Calculations on MgPd5Pt2 (Pbam) with r2SCAN meta-GGA yield an unscreened Drude plasma energy of 4.25 eV, an unscreened plasma energy (minimum over polarisation directions) of 3.86 eV, a plasmonic figure of merit −ε′/ε″ at 633 nm of 0.73, a percentage of solar radiation absorbed by an opaque slab of 27 %, a visible transmittance T_vis at a film thickness of 10 nm of 21 % and a width of the hyperbolic frequency range of 0.00 eV.